At the PBE level, strontium stannate (space group P4/mbm) shows a unit cell volume of 138.0 Å³, a number of atoms in the cell of 10 and a volume per atom of 13.80 Å³.

According to r2SCAN, Fe6SnGe (space group P4/mmm) has a unit cell volume of 105.3 Å³ and a number of formula units Z of 1.

According to PBE, CoSi3P3 (space group Cm) has a unit cell volume (14 atoms) of 219.8 Å³.

At the r2SCAN level, aluminum selenide (space group Cc) shows a unit-cell volume (Z = 4) of 504.6 Å³.

At the r2SCAN+U level, Mn2O(BO3) (space group P21/c) shows a cell volume (28 atoms) of 288.7 Å³.

According to LDA, WMoSe4 (space group P-6m2) has a unit cell volume of 116.7 Å³, a number of formula units Z of 1 and a volume per atom of 19.45 Å³.

At the SevenNet-0 (machine-learned potential) level, Ta2NbIr (space group Fm-3m) shows a cell volume of 272.2 Å³ and a number of formula units Z of 4.

At the PET-MAD-S 1.6 (machine-learned potential) level, Au2In2Sb (space group P-3m1) shows a unit cell volume (Z = 1) of 119.1 Å³ and a volume per atom of 23.81 Å³.